First-principles data

1. HgAl2Te4 (I-4), holes: r²SCAN+SOC Seebeck coefficient at 600 K (doping 1e+18 per cm³) 582 μV/K, Seebeck coefficient at 600 K (doping 1e+19 per cm³) 389 μV/K, Seebeck coefficient at 600 K (doping 1e+20 per cm³) 222 μV/K, Seebeck coefficient at 600 K (doping 1e+21 per cm³) 93 μV/K